[r²SCAN+rVV10] Ta₂O₅-doped Nb₂O₅ glass (6 mol% Ta₂O₅) (remark: a learned potential made the glass; the cells have voids): vibrational entropy at 300 K = 2.39 k_B per atom, vibrational zero-point energy = 71.4 meV atom⁻¹
[r²SCAN+rVV10] S₄₁Ge₃₁In₁₈Te₁₀ glass (remark: a learned potential made the glass): vibrational entropy at 300 K = 4.47 k_B per atom, vibrational zero-point energy = 30.8 meV atom⁻¹
[r²SCAN+rVV10] amorphous Ge14Te86 (remark: a learned potential made the glass): vibrational entropy at 300 K = 6.01 k_B per atom, vibrational zero-point energy = 17.9 meV atom⁻¹
[r²SCAN+rVV10] Ge₄₀S₂₁Te₂₁Se₁₈ glass (remark: a learned potential made the glass): vibrational entropy at 300 K = 4.69 k_B per atom, vibrational zero-point energy = 29.3 meV atom⁻¹
[r²SCAN] glassy Co₇₁Ta₂₀Hf₉ (remark: a learned potential made the glass): vibrational entropy at 300 K = 4.03 k_B per atom, vibrational zero-point energy = 31.8 meV atom⁻¹
[r²SCAN+rVV10] Te₅₄Ge₄₆ glass (remark: a learned potential made the glass): vibrational entropy at 300 K = 5.54 k_B per atom, vibrational zero-point energy = 20.3 meV atom⁻¹
[r²SCAN+rVV10] Si₀.₈₈Al₀.₁₂O₁.₀₃N₀.₆₁ glass (remark: a learned potential made the glass): vibrational entropy at 300 K = 1.44 k_B per atom, vibrational zero-point energy = 106 meV atom⁻¹
[r²SCAN+rVV10] La₂O₃-Nb₂O₅ glass (molar ratio 51:49) (remark: a learned potential made the glass): vibrational entropy at 300 K = 2.71 k_B per atom, vibrational zero-point energy = 62.6 meV atom⁻¹
[r²SCAN] glassy Ni₅₀W₂₄Ta₁₄B₁₂ (remark: a learned potential made the glass): vibrational entropy at 300 K = 3.72 k_B per atom, vibrational zero-point energy = 39.2 meV atom⁻¹
[r²SCAN] glassy Mo₇₂Ti₁₆Nb₁₂ (remark: a learned potential made the glass; some cells are partly ordered): vibrational entropy at 300 K = 4.08 k_B per atom, vibrational zero-point energy = 30.6 meV atom⁻¹
[r²SCAN] glassy Mo₇₇Si₂₃ (remark: a learned potential made the glass): vibrational entropy at 300 K = 3.56 k_B per atom, vibrational zero-point energy = 38.3 meV atom⁻¹
[r²SCAN+rVV10] HfO₂-SiO₂-La₂O₃ glass (molar ratio 56.5:34.8:8.7) (remark: a learned potential made the glass): vibrational entropy at 300 K = 2.30 k_B per atom, vibrational zero-point energy = 77.0 meV atom⁻¹
[r²SCAN+rVV10] amorphous C78B9Si8N5 at 3.133 g/cm³ (remark: a learned potential made the glass; the glass is under strong stress): vibrational entropy at 300 K = 0.606 k_B per atom, vibrational zero-point energy = 154 meV atom⁻¹
[r²SCAN+rVV10] SnO₂-In₂O₃-ZrO₂-ZnO glass (molar ratio 43.6:21.2:20.6:14.5) (remark: a learned potential made the glass): vibrational entropy at 300 K = 2.50 k_B per atom, vibrational zero-point energy = 64.6 meV atom⁻¹
[r²SCAN+rVV10] Ge₃₆As₂₈Te₂₆S₁₀ glass (remark: a learned potential made the glass): vibrational entropy at 300 K = 4.81 k_B per atom, vibrational zero-point energy = 27.0 meV atom⁻¹
[r²SCAN+rVV10] Si₀.₆₇La₀.₃₃O₀.₆₅N₀.₇₉ glass (remark: a learned potential made the glass): vibrational entropy at 300 K = 1.94 k_B per atom, vibrational zero-point energy = 90.7 meV atom⁻¹